Computed values

r2SCAN+U run on Co1 F4 Mn1 (P2/m) finished: ρ = 4.29 g/cm^3, energy above the convex hull of competing phases = 32 meV atom⁻¹
DFT-PBEsol run on Cu1 P1 Zn1 (F-43m) finished: ρ = 6.063 g/cm^3, mean distance to the closest neighbouring atom = 2.423 Å, a-axis length = 5.595 Å, average Cu-site bond length (4 nearest neighbors) = 2.423 Å
DFT-r2SCAN run on CaB2C6 (Amm2) finished: ρ = 2.16 g/cm^3, energy above the convex hull of competing phases = 49 meV atom⁻¹, atomisation energy per atom = 6.88 eV/atom
DFT-r2SCAN run on LaIrC2 (Amm2) finished: ρ = 9.70 g/cm^3, atomisation energy per atom = 6.96 eV/atom, density of states at the Fermi level = 0.17 per eV per atom
DFT-r2SCAN run on Ca1 P4 (P2_1/c) finished: ρ = 2.35 g/cm^3, atomisation energy per atom = 3.72 eV/atom
DFT-r2SCAN run on Os2TiAl (Fm-3m) finished: ρ = 13.42 g/cm^3, energy above the convex hull of competing phases = -10 meV atom⁻¹, atomisation energy per atom = 6.79 eV/atom, density of states at the Fermi level = 0.62 per eV per atom
r2SCAN+rVV10 run on Ni5 Te3 (I4/mmm) finished: ρ = 8.25 g/cm^3, energy above the convex hull of competing phases = 61 meV atom⁻¹, atomisation energy per atom = 4.10 eV/atom, density of states at the Fermi level = 0.71 per eV per atom
DFT-r2SCAN run on Sr2MnReO6 double perovskite finished: ρ = 6.78 g/cm^3, atomisation energy per atom = 5.64 eV/atom, density of states at the Fermi level = 0.20 per eV per atom
DFT-r2SCAN run on Ca2FeN2 (I4/mmm) finished: ρ = 3.48 g/cm^3, atomisation energy per atom = 4.46 eV/atom, density of states at the Fermi level = 0.52 per eV per atom
r2SCAN+rVV10 run on SnS4 (P1) finished: ρ = 3.23 g/cm^3, energy above the convex hull of competing phases = 27 meV atom⁻¹, atomisation energy per atom = 3.44 eV/atom
DFT-r2SCAN run on MnRhP (Pnma) finished: ρ = 7.82 g/cm^3, energy above the convex hull of competing phases = -54 meV atom⁻¹, atomisation energy per atom = 4.77 eV/atom, density of states at the Fermi level = 0.36 per eV per atom
r2SCAN+rVV10 run on Cl6 Na2 Re1 (Fm-3m) finished: ρ = 3.39 g/cm^3, energy above the convex hull of competing phases = 87 meV atom⁻¹, atomisation energy per atom = 3.43 eV/atom
DFT-r2SCAN run on F2 O4 Pb1 Th2 (Pmmn) finished: ρ = 9.23 g/cm^3, energy above the convex hull of competing phases = 52 meV atom⁻¹, atomisation energy per atom = 6.69 eV/atom
DFT-r2SCAN run on Ba4CoTi3O11 (P4/mmm) finished: ρ = 6.07 g/cm^3, energy above the convex hull of competing phases = 33 meV atom⁻¹, atomisation energy per atom = 6.16 eV/atom
DFT-r2SCAN run on Re1 Tc3 (P-6m2) finished: ρ = 13.90 g/cm^3, energy above the convex hull of competing phases = 1 meV atom⁻¹, atomisation energy per atom = 6.58 eV/atom, density of states at the Fermi level = 0.87 per eV per atom
DFT-r2SCAN run on Ba1 Be2 Fe1 H8 (R-3m) finished: ρ = 2.41 g/cm^3, atomisation energy per atom = 2.88 eV/atom
DFT-r2SCAN run on Bi1 Hf1 Lu1 O2 (I4mm) finished: ρ = 11.54 g/cm^3, energy above the convex hull of competing phases = 58 meV atom⁻¹, atomisation energy per atom = 6.32 eV/atom, density of states at the Fermi level = 0.28 per eV per atom
r2SCAN+rVV10 run on tetragonal CsAuCl3 perovskite (I4/mmm) finished: ρ = 4.98 g/cm^3, atomisation energy per atom = 3.03 eV/atom
DFT-r2SCAN run on Cd1 Cu2 Zr2 (P4/mbm) finished: ρ = 7.85 g/cm^3, energy above the convex hull of competing phases = 17 meV atom⁻¹, atomisation energy per atom = 4.24 eV/atom, density of states at the Fermi level = 0.75 per eV per atom
DFT-PBEsol run on Al1 Cu2 Li1 (Fm-3m) finished: ρ = 5.488 g/cm^3, mean distance to the closest neighbouring atom = 2.510 Å, a-axis length = 5.798 Å, average Cu-site bond length (8 nearest neighbors) = 2.510 Å
DFT-r2SCAN run on B4 Nb1 Sc1 (P6/mmm) finished: ρ = 5.27 g/cm^3, atomisation energy per atom = 6.81 eV/atom, density of states at the Fermi level = 0.15 per eV per atom
DFT-PBEsol run on ordered Mg0.75Zn0.25Se (Cm) finished: ρ = 3.741 g/cm^3, mean distance to the closest neighbouring atom = 2.505 Å, a-axis length = 15.29 Å, b = 4.149 Å, length of lattice vector c = 7.203 Å, β (conventional cell) = 118.1 deg
DFT-r2SCAN run on half-Heusler NbRuSb (F-43m) finished: ρ = 8.96 g/cm^3, atomisation energy per atom = 5.62 eV/atom
DFT-r2SCAN run on B4 C2 Lu2 O12 (P-1) finished: ρ = 4.44 g/cm^3, energy above the convex hull of competing phases = 57 meV atom⁻¹, atomisation energy per atom = 6.71 eV/atom
DFT-r2SCAN run on B3 Ca4 Na1 O9 (P1) finished: ρ = 3.02 g/cm^3, energy above the convex hull of competing phases = 24 meV atom⁻¹, atomisation energy per atom = 6.14 eV/atom; vs measured: B3 Ca4 Na1 O9 (Ama2): density 3.056 g/cm³ (polycrystal, X-ray density, powder X-ray diffraction)
r2SCAN+rVV10 run on N2 Na1 Nb1 (R-3m) finished: ρ = 5.06 g/cm^3, atomisation energy per atom = 5.41 eV/atom
r2SCAN+U run on F4 Na4 Ni1 O1 (R3m) finished: ρ = 3.51 g/cm^3
r2SCAN+rVV10 run on ilmenite TiSnO3 finished: ρ = 4.69 g/cm^3, energy above the convex hull of competing phases = 27 meV atom⁻¹, atomisation energy per atom = 5.97 eV/atom
r2SCAN+U run on F6 Mg1 Ti1 (R-3) finished: ρ = 2.92 g/cm^3, energy above the convex hull of competing phases = -65 meV atom⁻¹
DFT-r2SCAN run on Ir1 Rh1 Si2 Y1 (P4/nmm) finished: ρ = 8.84 g/cm^3, energy above the convex hull of competing phases = 39 meV atom⁻¹, atomisation energy per atom = 6.36 eV/atom, density of states at the Fermi level = 0.49 per eV per atom
DFT-r2SCAN run on ZrMnGeH (P4/nmm) finished: ρ = 7.15 g/cm^3, energy above the convex hull of competing phases = -3 meV atom⁻¹, atomisation energy per atom = 4.33 eV/atom, density of states at the Fermi level = 0.33 per eV per atom
DFT-r2SCAN run on SrS3 (Pmmn) finished: ρ = 2.98 g/cm^3